First-principles data

- MgCdSn2O6 (magnesium cadmium tin oxide) [R3]: SevenNet-l3i5 (machine-learned potential) volume of the unit cell (hexagonal axes, 30 atoms) 378.0 Å³
- Au4OS [P-43m]: PBEsol volume of the unit cell (Z = 1) 120.4 Å³
- RuAs4 (ruthenium arsenide) [C222_1]: r2SCAN+D3(BJ) volume of the unit cell (20 atoms) 372.7 Å³
- MgCd2ZnO4 (magnesium cadmium zinc oxide) [Pmmm]: MACE-MPA-0 (machine-learned potential) volume of the unit cell 96.24 Å³, number of atoms in the cell 8
- GaAl3Sb4 (gallium aluminum antimonide) [P-4m2]: PBEsol volume of the unit cell 233.3 Å³, number of formula units Z 1, volume per atom 29.16 Å³
- ScIn3N4 (scandium indium nitride) [Pm-3m]: r2SCAN volume of the unit cell 98.76 Å³, number of formula units Z 1, volume per atom 12.35 Å³
- In4AlPAs4 [R3m]: r2SCAN volume of the unit cell (hexagonal axes) 802.7 Å³, number of atoms in the cell 30
- In6P3As2Sb [P-4m2]: GFN1-xTB (tight binding) volume of the unit cell (12 atoms) 338.1 Å³
- Hg3AlSn2F9 [C2/m]: B3LYP volume of the unit cell 684.9 Å³, number of formula units Z 2
- Ga2GeTe [I-42d]: PBEsol volume of the unit cell 420.2 Å³, number of atoms in the cell 16
- Ru-Cu-Al compound RuCuAl6 [Fm-3m]: r2SCAN-L volume of the unit cell (Z = 4) 455.5 Å³
- strontium (Sr) [P6_3/mmc]: LDA volume of the unit cell (4 atoms) 194.4 Å³, volume per atom 48.61 Å³
- Ge9C [I-4]: GFN1-xTB (tight binding) volume of the unit cell 430.2 Å³, number of formula units Z 2
- MnFe2Ge (manganese iron germanide) [F-43m]: r2SCAN (remark: doubtful) volume of the unit cell 202.0 Å³, number of formula units Z 4, volume per atom 12.63 Å³
- NdGaO3 [Pm-3m]: MACE-MPA-0 (machine-learned potential) volume of the unit cell (5 atoms) 58.51 Å³
- Mg2NiRh5Si2 [P4/mbm]: PBEsol volume of the unit cell (20 atoms) 282.4 Å³
- Ag3S (silver sulfide) [P-31m]: r2SCAN+rVV10 volume of the unit cell 152.6 Å³, number of formula units Z 2
- CaSrZrSnO6 [P4/mmm]: PBE volume of the unit cell 282.4 Å³, number of atoms in the cell 20
- Sr-Sc-Ag compound SrScAg2 [P4/mmm]: PBEsol volume of the unit cell 93.32 Å³, number of formula units Z 1
- WVO4 (tungsten vanadium oxide) [I-4m2]: PBE volume of the unit cell 146.4 Å³, number of atoms in the cell 12, volume per atom 12.20 Å³
- La2Co2PbSi (lanthanum cobalt lead silicide) [P4mm]: MACE-MPA-0 (machine-learned potential) volume of the unit cell 135.4 Å³, number of formula units Z 1, volume per atom 22.57 Å³
- LuOAt [C2/m]: HSE06+D3 volume of the unit cell (24 atoms) 592.1 Å³
- Ba2MgInAu4Zn4 [C2/m]: HISS volume of the unit cell 556.2 Å³, number of atoms in the cell 24, volume per atom 23.18 Å³
- Li3BrI2 [Imm2]: PBEsol volume of the unit cell 349.9 Å³, number of formula units Z 2